Computed values

ordered TiCuGe0.5Si0.5Sb in #115, cell parameters taken from Zr2Cu2GeSiSb2 / DFT (r2SCAN) / DOS near EF (about ±0.2 eV): 0.310 states/eV per atom / Hill shear modulus: 37.02 GPa / E_Hill: 94.02 GPa / second-order elastic constant C11: 128.0 GPa / second-order elastic constant C12: 43.39 GPa / second-order elastic constant C13: 47.62 GPa
ordered W0.5Mo0.5Se2 in #187, T/K = 600 / r2SCAN+rVV10 / κ_lat: 17 W m-1 K-1 / lattice thermal conductivity κ_pure of isotopically pure material: 17 W m-1 K-1 / lattice thermal conductivity of a polycrystal with 100 nm grains: 9.7 W m-1 K-1 / lattice contribution to the thermal diffusivity: 8.4 mm²/s / volumetric heat capacity at constant volume: 1.96 MJ/(m³ K) / anharmonic linewidth/frequency (heat-capacity-weighted, %): 0.58